Simulation summary

## InSnSb [F-43m]
SOGGA results
conventional cell volume: 366.2 Å³
number of atoms in the cell: 12
volume per atom: 30.52 Å³

## RhPt [P4/nmm]
SCAN results
conventional cell volume: 56.60 Å³
number of formula units Z: 2

## C12H21NO [P21]
r²SCAN+rVV10 results
conventional cell volume: 531.3 Å³
number of atoms in the cell: 70

## Lu2Ga [I4/mmm]
r²SCAN results
conventional cell volume (6 atoms): 142.5 Å³

## C12H15N2O4Re [P-1]
r²SCAN+rVV10 results
conventional cell volume (68 atoms): 649.4 Å³
volume per atom: 9.550 Å³

## ordered Cd0.5Zn0.5MoO4 [P2]
LDA results
conventional cell volume: 134.8 Å³
number of atoms in the cell: 12

## Ag2TaNbO6 [Cm]
GGA-PBE results
conventional cell volume: 256.5 Å³
number of formula units Z: 2

## YWN3 [Pnma]
HSE results
conventional cell volume: 295.0 Å³
number of atoms in the cell: 20

## ScSbTe [Pnma]
vdW-DF-cx results
conventional cell volume (12 atoms): 296.4 Å³

## LiCuAl [P3m1]
r²SCAN results
conventional cell volume (Z = 2): 78.54 Å³

## V4Pd2C3 [P-3m1]
r²SCAN results
conventional cell volume: 98.01 Å³
number of atoms in the cell: 9

## Fe6Co5Ni [Cmmm]
GGA-PBEsol results
conventional cell volume (24 atoms): 263.7 Å³